Simulation summary

NbV3CN3 [#156] by r²SCAN => e-ph resistivity at 300 K (I ∥ ab) 21.25 μΩ cm, phonon-limited electrical resistivity ρc at 300 K 152.9 μΩ cm, electron-phonon coupling constant λ 0.292, mean free path le of conduction electrons at 300 K 6.000 nm
V0.75Mo0.25P4 [C2/c], random alloy by r²SCAN => ΔH_mix 0.8 meV/atom, interaction parameter Ω 0.021 eV per shared site, crystallographic density Dx 3.76 g/cm3, volume in excess of the Vegard's law prediction -0.4 %
K2TeI4Cl2 [#12] by r2SCAN+rVV10 => electric field gradient Vzz at I 56.7 ×10²¹ V/m², EFG asymmetry parameter η at the I site 0.09, magnitude of e²qQ/h at the I site 944 MHz, I NQR frequency ν_NQR (highest line) 283 MHz, electric field gradient Vzz at Cl 16.9 ×10²¹ V/m², EFG asymmetry parameter η at the Cl site 0.02
Fe6GaGe [#123] by HSE06 (remark: doubtful: it relaxed to a cell whose proportions differ from the given one's by over 8%) => heat of formation -0.12 eV per atom
CaMg6ZnO8 [#123] by r²SCAN => ratio of bulk modulus to shear modulus 1.40, longitudinal wave velocity 8.88 km s⁻¹, vt 5.37 km s⁻¹, vm 5.94 km s⁻¹, θD 820 K, minimum lattice contribution to the thermal conductivity 2.4 W/m-K
amorphous Ta2O5, P on Ta's site, mean over sites by HSE06 (remark: this method failed its lab check; a learned potential made the glass) => transition level (-2/0) above Ev 4.23 eV, transition level (-2/0) below Ec 0.65 eV
IrGaB [#63] by r²SCAN => color coordinate L* 73, a* 2, b* value 1, CIELAB chroma 2
Ca3CoC4 [#12], -1% (100) biaxial strain by HSE06 => calculated Eg 0.00 eV
scheelite-type RbReO4 by r²SCAN => heat of formation -2.05 eV per atom [experimental value: formation enthalpy -256.9 kcal/mol (298 K)]
MoS2(0001) [R3m]/ZnTiO3(0001) [R-3] interface by r2SCAN+rVV10 with HSE06 band edges => valence band offset (MoS2 relative to ZnTiO3) 0.932 eV, conduction band offset (MoS2 relative to ZnTiO3) -2.42 eV
BaYPd4 [#216] by LDA (remark: doubtful: it includes the strain energy of another functional's geometry) => heat of formation -0.60 eV per atom
C20H17O2P [#9] by r2SCAN+rVV10 => volume 9.8 A^3/atom
Ba2PdCuSn4 [#38], 119Sn Mössbauer spectroscopy by r²SCAN => average isomer shift relative to CaSnO3 or SnO2 2.06 mm/s
CaAl2O4 [P21/m] by PBEsol (remark: without LO-TO splitting) => highest-frequency Γ mode without LO–TO splitting 734 cm⁻¹
KVCl3 [#194] by r2SCAN+U+rVV10 => spacing between the uppermost valence band and the next one of like spin 0.00 eV
Ba2Ta2O7 [#74], +1.2% [001]/[010] shear strain by r²SCAN (remark: without LO-TO splitting) => highest-frequency Γ mode without LO–TO splitting 850 cm⁻¹
CaCu3Ga2Sb2O12 [Pn-3] by r2SCAN+U => volume 10.4 A^3/atom
C16H8Cl2Cu2N4O2 [#2] by r2SCAN+rVV10 => elastic constant C44 16.5 GPa, elastic constant C55 10.7 GPa, elastic constant C66 7.9 GPa, elastic constant C14 2.3 GPa, elastic constant C15 1.2 GPa, elastic constant C16 0.1 GPa
rhombohedral CsGeBr3 by r2SCAN and r2SCAN+rVV10 (remark: signs depend on the cell's orientation) => linear electrooptic coefficient r51 (electronic only) -2.68 pm/V, linear electrooptic coefficient r33 (electronic only) -4.44 pm/V, linear electrooptic coefficient r22 (electronic only) 1.19 pm/V, linear electrooptic coefficient r13 (electronic only) -2.62 pm/V
Y6SnAs3S2 [C2/m], 119Sn Mössbauer spectrum by r²SCAN => chemical isomer shift of tin relative to SnO2 or CaSnO3 1.96 mm/s, nuclear quadrupole splitting of Sn -0.44 mm/s, electric field gradient Vzz at Sn 5.12 ×10²¹ V/m², EFG asymmetry parameter η at the Sn site 0.46
Cs2Ni3Se4 [#69], hole transport by HSE06 + SOC => peak relaxation-time-normalized power factor at 300 K 16 ×10¹⁰ W/(m K² s), peak relaxation-time-normalized power factor at 600 K 28 ×10¹⁰ W/(m K² s), peak relaxation-time-normalized power factor at 900 K 36 ×10¹⁰ W/(m K² s)
Li2AgAlF6 [#146] by r²SCAN => electron DOS mass mde 0.65 m₀, CB effective density of states at 300 K 1.3e+19 cm^-3, energy of the next conduction band above the lowest one 4.86 eV, mh* 40 m₀, density of states effective mass of holes 34 m₀, effective valence band density of states (300 K) 5e+21 cm^-3
Lu2Ti2O7 (110) [#12], top layer O, then O and Lu, from the bulk band edges by HSE06 => CBM depth below vacuum 2.75 eV
MgFeP [#129] by r²SCAN => density of states at the Fermi energy 0.033 per eV per atom
ScIr2Ga [#123] by r²SCAN => Bader partial charge averaged over Sc sites 1.62 e, Bader partial charge averaged over Ir sites -1.20 e, Bader partial charge averaged over Ga sites 0.77 e
Ca2ZnWO6 [P21/c], (011) surface by r²SCAN => surface energy per unit area 1.09 J m⁻²
CsTlThCl6 [#163] by HSE06 => calculated Eg (direct) 4.92 eV, calculated fundamental gap including spin–orbit effects 4.73 eV, calculated direct band gap with SOC 4.73 eV
ordered CdTe0.25Se0.75 [#215] by r2SCAN+rVV10 => specific heat at constant volume at 298 K 0.237 kJ/(kg K)
AuPO4 (001) [#15], top layer half a layer of Au, then O, from the bulk band edges by r²SCAN => CBM depth below vacuum 4.76 eV
Ba2VS3F2 [#62] by r²SCAN => incompressibility 45 GPa
Hf3Cu [#123] by r²SCAN => incompressibility 119 GPa
SrMg3Ag2 [#12] by r²SCAN => ρ × λ (worst axis) 24.7 ×10⁻¹⁶ Ω m²